{"formula": "C21H16ClNO", "sg": "P-1, no. 2", "xc": "r2SCAN+rVV10", "electric field gradient Vzz at O [×10²¹ V/m²]": -15.6, "asymmetry parameter η of the O EFG tensor": 0.14, "modulus of the oxygen nuclear quadrupole coupling e²Qq/h [MHz]": 9.66, "frequency of the uppermost O NQR line [MHz]": 2.89, "electric field gradient Vzz at N [×10²¹ V/m²]": -6.69, "asymmetry parameter η of the N EFG tensor": 0.57}